Calculated properties

formula	space group	case	experimental value	functional	remark	result
monoclinic Rb4SbBr	C2/c	-	-	r2SCAN+rVV10	-	⟨V_Bader⟩(Rb) 35.5 Å³; ⟨V_Bader⟩(Sb) 85.6 Å³; ⟨V_Bader⟩(Br) 51.5 Å³
cubic Sr2ZnFeO6	Fm-3m	-	-	r2SCAN+U	-	highest NQR transition frequency for O 1.90 MHz
triclinic Cs2Al2O(PO4)2	P-1	-	-	r2SCAN	-	conduction-band effective mass 0.47 m_0
rhombohedral Bi8Te9	R-3m	-	-	r2SCAN+SOC	The undoped crystal's own electrons and holes change the coefficient by 10 μV/K or more up to 10²⁰ per cm³ at 300 K, up to 10²⁰ at 600 K and up to 10²⁰ at 900 K, and the second set's often at heavier doping and lower temperature too. Those values, of which some even have their sign reversed, hang on the overlap, and on giving electrons and holes the same relaxation time. r2SCAN can close a real gap. HSE06 gives these bands no gap	intrinsic carrier concentration ni at T = 300 K 4.3e+19 cm^-3; intrinsic carrier concentration ni at T = 600 K 7.6e+19 cm^-3; intrinsic carrier concentration ni at T = 900 K 1.2e+20 cm^-3
orthorhombic Y3NiSi3	Imm2	-	-	r2SCAN	-	ρλ along the worst axis 47.0 ×10⁻¹⁶ Ω m²; current spin polarization 31 %
rhombohedral SnAsSe3	R3m	two-dimensional (2D) nanosheet, 1 layer	-	HSE06+D3(BJ)	-	computed band-gap energy 0.0 eV
tetragonal MnCo2InN	P4/mmm	-	-	r2SCAN	-	cell volume per atom 12 Å3/atom
tetragonal Co19NiAl15	I4	double counting: fixed, bands: pbesol, kelvin: 600	-	PBEsol+DMFT at 600 K with a fixed double counting	-	proportion of states on the magnetic ions at the poorer edge of the DMFT band gap, defined as 0 if the gap is absent or set by a broad band 0.00 %
cubic Sr2HoSbO6	Fm-3m	-	Sr2HoSbO6 (tetragonal): density = 6.69 g/cm³	r2SCAN	-	ρ_calc 6.51 g cm⁻³; formation energy ΔEcp relative to the most competing phases 44 meV atom⁻¹
trigonal Fe9Al2Ga	P-3m1	-	-	MACE-MPA-0 (machine-learned potential)	-	cell volume per atom 12 Å3/atom
tetragonal ZrNi8	I4/mmm	-	-	PBEsol+DMFT	-	max. long-lived d moment (PM state) 0.206 Bohr magnetons; maximum equal-time d-shell moment 1.028 Bohr magnetons; QP mass enhancement 1.870
monoclinic Ba3InGe	C2/m	-	-	r2SCAN	-	energy above hull (E_hull) 104 meV atom⁻¹; E_coh 2.99 eV atom⁻¹; ρ_calc 4.96 g cm⁻³